First-principles data

PBEsol+DMFT at 600 K run on MnHg₃Se₄ (P4̄3m), double counting: following, kelvin: 600 finished: magnetic ions' share of the states at the poorer edge of that gap = 0.0 %
PBEsol+DMFT at 600 K run on CdI2-type FeI₂ finished: magnetic ions' share of the states at the poorer edge of that gap = 85 %
PBEsol+DMFT at 600 K run on TiCoLi₄O₆ (P2/m), double counting: following, kelvin: 600 finished: magnetic ions' share of the states at the poorer edge of that gap = 72 %
PBEsol+DMFT at 600 K run on CrAl₂Zn₃O₈ (C2/m), double counting: following, kelvin: 600 finished: magnetic ions' share of the states at the poorer edge of that gap = 0.0 %
PBEsol+DMFT at 600 K run on MoCrSr₂O₆ (I4/m), double counting: following, kelvin: 600 finished: magnetic ions' share of the states at the poorer edge of that gap = 0.0 %